First-principles data

formula  symmetry  functional  magnetization M [Bohr magnetons per atom]
triclinic In2O5C  P1  hybrid DFT (HSE06)  0.0